DFT results

Mo3Te4 (R-3, rhombohedral), -2% uniaxial strain along [0001]
functional: r2SCAN+D3(BJ)-ATM
elastic strain energy: 0.993 meV per atom
applied uniaxial stress (σ > 0 for tension): -0.585 GPa

Y6In2GaP3 (C2/m), +0.5% biaxial strain in the (010) plane
functional: PET-OMat-S (machine-learned potential)
elastic strain energy: 0.410 meV per atom
mean in-plane stress σ_∥ (positive = tensile): 0.519 GPa

Si2CN4 (Aea2, orthorhombic), -0.5% biaxial strain in the (001) plane
functional: GGA-PBEsol
elastic strain energy: 0.853 meV per atom
mean in-plane stress σ_∥ (positive = tensile): -2.025 GPa

ordered MnSi0.5Ge0.5 (P2_1, monoclinic), -1.6% biaxial strain in the (001) plane
functional: r2SCAN meta-GGA
remark: doubtful
elastic strain energy: 6.612 meV per atom
mean in-plane stress σ_∥ (positive = tensile): -5.393 GPa

C10H6Se2 (P-1, triclinic), +2% biaxial strain in the (001) plane
functional: rVV10
elastic strain energy: 0.693 meV per atom
mean in-plane stress σ_∥ (positive = tensile): 0.462 GPa

Al2FeLa3O9 (Cmmm, orthorhombic), +0.8% uniaxial strain along [010]
functional: GGA-PBEsol
remark: doubtful
elastic strain energy: 0.679 meV per atom
applied uniaxial stress (σ > 0 for tension): 2.466 GPa

MgZnO2 (P4/nmm), +1.5% uniaxial strain along [100]
functional: r2SCAN meta-GGA
elastic strain energy: 1.689 meV per atom
applied uniaxial stress (σ > 0 for tension): 3.855 GPa

M-fergusonite lutetium niobate, +2% biaxial strain in the (001) plane
functional: PET-MAD-S 1.6 (machine-learned potential)
elastic strain energy: 6.121 meV per atom
mean in-plane stress σ_∥ (positive = tensile): 3.798 GPa

Cs2UO2Cl4 (dicesium uranyl tetrachloride) (C2/m, monoclinic), +2.25% biaxial strain in the (001) plane
functional: GGA-PBEsol
elastic strain energy: 1.852 meV per atom
mean in-plane stress σ_∥ (positive = tensile): 0.441 GPa

B2NP (Pmn21), +3.6% shear strain between [100] and [010]
functional: r2SCAN meta-GGA
elastic strain energy: 7.407 meV per atom
shear stress: 7.598 GPa

Ni2PtPdGeSi (P4mm, tetragonal), -0.8% uniaxial strain along [110]
functional: MACE-MPA-0 (machine-learned potential)
elastic strain energy: 0.503 meV per atom
applied uniaxial stress (σ > 0 for tension): -1.526 GPa

orthorhombic vanadium(V) oxide (Pmmn, orthorhombic), +0.75% shear strain between [010] and [001]
functional: GGA-PBEsol
elastic strain energy: 0.076 meV per atom
shear stress: 0.241 GPa

HgP2 (Pna2_1, orthorhombic), +1.5% uniaxial strain along [001]
functional: GGA-PBEsol
elastic strain energy: 1.031 meV per atom
applied uniaxial stress (σ > 0 for tension): 0.991 GPa

Ga2Co3Ge (Cmmm, orthorhombic), +1.2% shear strain between [100] and [001]
functional: MACE-MPA-0 (machine-learned potential)
elastic strain energy: 0.461 meV per atom
shear stress: 1.037 GPa

Sn3Ge8Si (P3m1, trigonal), +2.25% shear strain between [11-20] and [0001]
functional: GGA-PBEsol
elastic strain energy: 1.212 meV per atom
shear stress: 0.678 GPa

MoW3S2Se6 (P3m1, trigonal), -0.75% biaxial strain in the (0001) plane
functional: r2SCAN+D3(BJ)
elastic strain energy: 1.803 meV per atom
mean in-plane stress σ_∥ (positive = tensile): -1.965 GPa

AuZn5 (P-62m), -0.5% biaxial strain in the (0001) plane
functional: MACE-MPA-0 (machine-learned potential)
elastic strain energy: 0.163 meV per atom
mean in-plane stress σ_∥ (positive = tensile): -0.349 GPa

KSeO2F (potassium fluoroselenite) (P2_1/m, monoclinic), +1.6% uniaxial strain along [100]
functional: OFR2
elastic strain energy: 0.497 meV per atom
applied uniaxial stress (σ > 0 for tension): 0.641 GPa

Ni3LuSi2 (P6/mmm, hexagonal), +1% biaxial strain in the (0001) plane
functional: PET-OMAD-S (machine-learned potential)
elastic strain energy: 1.956 meV per atom
mean in-plane stress σ_∥ (positive = tensile): 2.302 GPa

cubic titanium(IV) sulfide, +4.5% shear strain between [110] and [001]
functional: r2SCAN meta-GGA
elastic strain energy: 5.214 meV per atom
shear stress: 1.922 GPa

Cu2Ca2AsSb (P-6m2, hexagonal), +2.4% biaxial strain in the (10-10) plane, other dimensions held
functional: HSE06 hybrid DFT
elastic strain energy: 10.25 meV per atom
mean in-plane stress σ_∥ (positive = tensile): 2.949 GPa

ZrSe2Br2 (C2/m, monoclinic), -1.2% biaxial strain in the (001) plane
functional: MACE-MPA-0+D3(BJ) (machine-learned potential)
elastic strain energy: 2.060 meV per atom
mean in-plane stress σ_∥ (positive = tensile): -1.020 GPa

AuIrHf4 (P4/mmm, tetragonal), +3% uniaxial strain along [001], other dimensions held
functional: r2SCAN meta-GGA
remark: doubtful
elastic strain energy: 10.59 meV per atom

Mg3BN3 (magnesium boron nitride) (P4/mmm, tetragonal), -1% biaxial strain in the (001) plane
functional: PET-OMat-S (machine-learned potential)
elastic strain energy: 1.699 meV per atom
mean in-plane stress σ_∥ (positive = tensile): -2.537 GPa

4H-germanium (P6_3/mmc, hexagonal), +4.5% shear strain between [0001] and [11-20]
functional: r2SCAN meta-GGA
elastic strain energy: 6.765 meV per atom
shear stress: 2.100 GPa

Ge4RuP4 (P1, triclinic), -3% biaxial strain in the (001) plane
functional: vdW-DF3-opt2
elastic strain energy: 23.20 meV per atom
mean in-plane stress σ_∥ (positive = tensile): -6.995 GPa

Sc3CuO (Cmcm), +1% uniaxial strain along [100]
functional: PET-OMat-S (machine-learned potential)
elastic strain energy: 0.584 meV per atom
applied uniaxial stress (σ > 0 for tension): 1.103 GPa

Mg2SrP2 (P-3m1, trigonal), +0.8% uniaxial strain along [0001]
functional: r2SCAN meta-GGA
elastic strain energy: 0.431 meV per atom
applied uniaxial stress (σ > 0 for tension): 0.796 GPa

Sn4PdNiOs2Ta4 (I-4, tetragonal), +3% biaxial strain in the (001) plane
functional: PET-OMat-S+D3(BJ) (machine-learned potential)
elastic strain energy: 25.82 meV per atom
mean in-plane stress σ_∥ (positive = tensile): 7.143 GPa

IF5 (iodine pentafluoride) (Cmc2_1, orthorhombic), +2% biaxial strain in the (001) plane
functional: r2SCAN+D3(BJ)
elastic strain energy: -0.166 meV per atom
mean in-plane stress σ_∥ (positive = tensile): 0.496 GPa

chalcopyrite zinc silicon arsenide, -3.6% biaxial strain in the (110) plane
functional: GGA-PBEsol
elastic strain energy: 28.55 meV per atom
mean in-plane stress σ_∥ (positive = tensile): -5.960 GPa

chalcopyrite copper aluminum telluride, +1.6% uniaxial strain along [100]
functional: r2SCAN meta-GGA
elastic strain energy: 1.042 meV per atom
applied uniaxial stress (σ > 0 for tension): 0.940 GPa